- orthorhombic sodium cobalt oxide (Na2CoO3) (Cmc21, orthorhombic): r2SCAN density 3.03 g/cm³, energy above competing phases 18 meV/atom, cohesive energy 4.02 eV/atom
- orthorhombic Cl2NaO5Os2 (Amm2, orthorhombic): r2SCAN density 5.68 g/cm³, cohesive energy 4.59 eV/atom, states at Fermi level 0.494 per eV per atom
- K2LaTa2O7 (I4/mmm): r2SCAN density 6.60 g/cm³, cohesive energy 6.46 eV/atom, states at Fermi level 0.10 per eV per atom
- orthorhombic Ba-Pt-Zn-Al compound BaPt3ZnAl4 (Cmcm, orthorhombic): PBEsol density 8.76 g/cm³, states at Fermi level 0.42 per eV per atom
- trigonal ClInSe (P3m1, trigonal): r2SCAN+rVV10 density 4.79 g/cm³, cohesive energy 3.22 eV/atom [experiment: ClInSe (CdCl2 type, R-3m): density = 4.52 g/cm³ (experimental density, not X-ray)]
- rhombohedral lithium molybdenum nitride (Li2MoN2) (R3m, rhombohedral): r2SCAN density 5.04 g/cm³, cohesive energy 4.40 eV/atom
- orthorhombic Ca-In-Ga compound CaIn7Ga (Fmm2, orthorhombic): r2SCAN density 6.63 g/cm³, cohesive energy 2.56 eV/atom, states at Fermi level 0.49 per eV per atom
- orthorhombic silver vanadium fluoride (AgVF7) (Cmcm, orthorhombic): r2SCAN+U density 3.73 g/cm³